Computed values

crystal  theory  slope of the stacking-fault energy [mJ/m² per at.%]  stacking-fault energy of the pure metal [mJ/m²]  volume added per dissolved atom [Å³]
Ir solute in Ag  DFT-r2SCAN  2.493  18.212  -4.497